[r²SCAN] NiInGa₄ [P2₁/m]: density of states at the Fermi level = 0.31 per eV per atom
[r²SCAN] Y₂Ni₃CuAl₄ [P4̄m2]: density of states at the Fermi level = 0.69 per eV per atom
[r²SCAN] NiPd₄Cu₄ [I4/mmm]: density of states at the Fermi level = 0.42 per eV per atom
[r²SCAN] Co₂VGe [P6₃/mmc]: density of states at the Fermi level = 0.45 per eV per atom
[r²SCAN] YSc₃As₄ [Cmmm]: density of states at the Fermi level = 0.10 per eV per atom
[r2SCAN+rVV10] YInTe₂ [R3̄m]: density of states at the Fermi level = 0.016 per eV per atom
[r²SCAN] Sc4GaCBi [Cmcm]: density of states at the Fermi level = 0.10 per eV per atom
[r²SCAN] Mg₆PdGa₃ [P2₁/m]: density of states at the Fermi level = 0.27 per eV per atom
[r²SCAN] LaPd₄CuGa₂ [R3̄m]: density of states at the Fermi level = 0.40 per eV per atom
[r²SCAN] Mg2RuZn [Imm2]: density of states at the Fermi level = 0.46 per eV per atom
[r²SCAN] MnPd8Cu2 [C2/m]: density of states at the Fermi level = 0.82 per eV per atom
[r²SCAN] ScRh₂Sb [P4/mmm]: density of states at the Fermi level = 0.76 per eV per atom